Simulation summary

crystal, space group, theory, frequency of the lowest Γ-point optical mode (negative values denote imaginary frequencies) [cm⁻¹]
Ga4AlAsSb4, R3m, PBEsol, 33.19